Crystal & Symmetry & Method & Remark & Result \\
\hline
Cs3CuCd2Cl9 & C2/m & r²SCAN+U+rVV10 & - & magnetic moment 0.00 μB/formula unit \\
CuF3 & C2/m & r²SCAN+D3(BJ) & other calculations of this phase find no net moment & total magnetization per formula unit 2.0 μ_B \\
MgMnO3 ilmenite & - & r²SCAN & - & total spin moment 0.00 μB/formula unit \\
Am2AuP2O & C2/m & r²SCAN & - & magnetic moment 12.2 μB/formula unit \\
LiMnRhO4 & P4122 & r²SCAN+U & - & net magnetic moment 0.00 μB/formula unit \\
Sc4TiGe2Nb2N10 & P-3m1 & r²SCAN & - & magnetic moment 0.00 μB per formula unit \\
Si2BP & P-4m2 & HSE & - & total spin moment per formula unit 0.00 μB \\
RhCu & Pm-3m & r²SCAN & another spin order may be lower & total magnetization per formula unit 1.16 μ_B \\